DFT results

According to r²SCAN, Sc3TiNi4 (#123) has a mean interband ε2 from 800 to 2500 nm of 26.

At the r²SCAN level, Cr2NiRu (#139) shows a mean interband ε2 from 800 to 2500 nm of 61.

According to r²SCAN, CrCo2Ru (#123) has a mean interband ε2 from 800 to 2500 nm of 45.

At the r²SCAN level, VMo4Si3 (#140) shows a mean interband ε2 from 800 to 2500 nm of 60.

At the r²SCAN level, Y3Cu4Sn4 (#71) shows a mean interband ε2 from 800 to 2500 nm of 21.

At the r²SCAN level, TiVSb (Pmmn) shows a mean interband ε2 from 800 to 2500 nm of 33.

At the r2SCAN+rVV10 level, BaAg3Sb2 (#164) shows a mean interband ε2 from 800 to 2500 nm of 12.

At the r²SCAN level, La6IrGe2 (P-62m) shows a mean interband ε2 from 800 to 2500 nm of 44.